Computed values

At the r²SCAN level, Ga2NSb (P-4m2) shows a cell volume of 75.59 Å³ and a number of formula units Z of 1.